At the EAM (force field) level, Co5 Ni2 (C2/m) shows a cell volume V (14 atoms) of 164.7 Å³.

According to r²SCAN, Cd2STe (I-42d) has a unit cell volume of 479.4 Å³ and a number of formula units Z of 4.

According to optB86b-vdW, SnI2 (stannous iodide) (Pmma) has a unit cell volume (Z = 4) of 492.5 Å³.

At the PBE+D3(BJ) level, Pt1 Se4 Sn1 (P2/m) shows a cell volume (Z = 1) of 134.4 Å³.